rhombohedral Tl2BiSbTe4 (R-3m, #166) by r2SCAN+rVV10 -> conventional cell volume (hexagonal axes, 24 atoms) 815.8 Å³
monoclinic VReSb4 (Cm, #8) by DFT (PBEsol) -> conventional cell volume (12 atoms) 244.5 Å³
higher manganese silicide Mn15Si26 by revPBE -> conventional cell volume 1984 Å³, number of formula units Z 4, volume per atom 12.10 Å³
hexagonal Ca2MgCd3 (P63/mmc, #194) by DFT (PBEsol) -> conventional cell volume 296.0 Å³, number of formula units Z 2, volume per atom 24.67 Å³
trigonal copper barium tin sulfide (P3121, #152) by DFT (r2SCAN) -> conventional cell volume (24 atoms) 555.6 Å³, volume per atom 23.15 Å³
tetragonal K2MgGeTe4 (I-42m, #121) by vdW-DF2 -> conventional cell volume (Z = 2) 581.9 Å³
orthorhombic Ag5Al4 (Immm, #71) by PET-OMAD-S (machine-learned potential) -> conventional cell volume 290.1 Å³, number of atoms in the cell 18
orthorhombic Y5ScAg6 (Cmmm, #65) by DFT (r2SCAN) -> conventional cell volume (Z = 2) 555.6 Å³, volume per atom 23.15 Å³
PdNi3Si2 (P4mm) by hybrid DFT (HSE06) -> conventional cell volume 71.08 Å³, number of formula units Z 1
monoclinic SiGe (Pm, #6) by DFT (PBEsol) -> conventional cell volume 170.2 Å³, number of formula units Z 4, volume per atom 21.27 Å³
Ba2TiNbO6 (P4/mmm) by DFT (PBEsol) -> conventional cell volume (10 atoms) 130.4 Å³
tetragonal Zn5S4Te (I-4m2, #119) by DFT (LDA) -> conventional cell volume 403.8 Å³, number of formula units Z 2
triclinic Ge8H26Al2N4 (P-1, #2) by rVV10 -> conventional cell volume (Z = 1) 492.0 Å³
Hf6InPb (P-6m2) by DFT (r2SCAN) -> conventional cell volume 174.2 Å³, number of formula units Z 1
tetragonal Zr2Co (I4/mmm, #139) by DFT (PBEsol) -> conventional cell volume (Z = 2) 105.5 Å³, volume per atom 17.58 Å³
monoclinic Ti5Te2Se2 (C2/m, #12) by PET-OMAD-S (machine-learned potential) -> conventional cell volume (Z = 2) 340.6 Å³